Calculated properties

Task: estimate the r2SCAN+rVV10 result for Ni2RhIr2 (space group C2/m).
Answer: ω$_{p}$,mid/ω$_{p}$,max (principal values) 0.97, solar absorptance α$_{s}$ (flat surface) 22 %, luminous transmittance in daylight (10 nm film) 10 %, plasmonic figure of merit −ε′/ε″ at 633 nm 0.74, reflectance R at λ = 633 nm 77 % and polarization-dependent reflectance difference (633 nm) 1 points

Q: What does r²SCAN give for V$_{2}$Ru$_{3}$ (space group I4/mmm)?
A: The V–Ru nearest-neighbor distance is 2.47 Å.

Task: estimate the r2SCAN with HSE06's shift result for glassy Ge$_{33}$S$_{31}$Te$_{29}$Se$_{7}$ (remark: a learned potential made the glass; this method failed a lab check: Tauc gap, between like materials).
Answer: theoretical Tauc gap 0.836 eV

Q: What does r²SCAN give for Mo$_{2}$O$_{3}$(PO$_{4}$)$_{2}$ (space group Pnma)?
A: The electron effective mass m* is 3.00 m0.